According to GGA-PBEsol, NbMn₄Pb (space group F4̄3m) has a density of states within about 0.2 eV of the Fermi level of 1.201 states/eV per atom, a spin polarisation near the Fermi level of 41.73 %, a shear modulus (Hill average) of 62.86 GPa, a Young's modulus (Hill average) of 170.7 GPa, an elastic constant C11 of 289.5 GPa and an elastic constant C12 of 155.0 GPa.